Q: What does DFT (r2SCAN) give for the (010) facet of Y₆PtSe₅ (C2/m) (top layer Se, then Se and 2 Y)?
A: The outward displacement of the outermost Se atoms relative to the slab centre is 0.00 Å.

Q: What does DFT-PBEsol give for Ag7Sn (P-6m2)?
A: The formation energy per atom is -0.02 eV/atom.

Q: What does DFT (r2SCAN) give for Mg₆PdO₈ (Fm-3m) (at a temperature of 600 K)?
A: The phonon frequency below which 50% of the heat is carried is 108 cm⁻¹ and the phonon frequency below which 90% of the heat is carried is 369 cm⁻¹.

Task: estimate the DFT (r2SCAN) result for the (11-20) facet of Ti₃Co₂Cu (P-3m1) (8.4 Å thin film) (remark: doubtful).
Answer: avg. NN distance r_NN 2.490 Å, slab thickness d between the centres of the outermost atoms 6.492 Å and minimum distance between any two atoms 2.384 Å

Task: estimate the r²SCAN+rVV10 result for SiS₂(010) (Ibam) on GeF₂(100) (P2₁2₁2₁).
Answer: ideal work of separation (W_sep) 0.120 J m-2, smallest cross-interface atomic separation 3.41 Å and interfacial dipole 0.0433 eV

Q: What does hybrid DFT (HSE06) give for CuTi₂O₂(PO₄)₂ (P2₁/c)?
A: The theoretical bandgap energy is 3.96 eV.

Q: What does DFT (r2SCAN) give for TiWMn₂ (Fm-3m)?
A: The reflectivity for light of wavelength 450 nm is 60 %, the reflectivity for light of wavelength 550 nm is 64 %, the reflectivity for light of wavelength 633 nm is 65 % and the reflectivity for light of wavelength 650 nm is 64 %.

Task: estimate the r²SCAN with HSE06 band edges result for S on O's site in Dy2OS2 (P21/c) (in the growth that favours it most).
Answer: formation energy ΔE_f with the Fermi level at the center of the bandgap 1.72 eV

Task: estimate the DFT (r2SCAN) result for SrPd₂ZnGa (I-4m2).
Answer: magnitude of e²qQ/h at the Pd site 69.6 MHz, highest NQR transition frequency for Pd 19.8 MHz, V_zz(Zn) 2.23 ×10²¹ V/m², η_Q(Zn) 0.00, magnitude of e²qQ/h at the Zn site 6.57 MHz and highest NQR transition frequency for Zn 1.97 MHz

Task: estimate the DFT (r2SCAN) result for ZrNiAs2 (P4/nmm).
Answer: ε_1 at 633 nm -2.9 and ε_2 at 633 nm 24

Q: What does DFT (r2SCAN) give for a-Al₂O₃ with a crystalline AlV metal gate, with 4.5 O/nm² at the interface (remark: a learned potential made the glass; this method failed its lab check)?
A: The effective work function is 3.605 eV.

Task: estimate the optB88-vdW result for Hf₃TaPd₂Si₄ (Cm).
Answer: density of electronic states g(E) within roughly 0.4 eV on either side of the Fermi level 0.488 states/eV per atom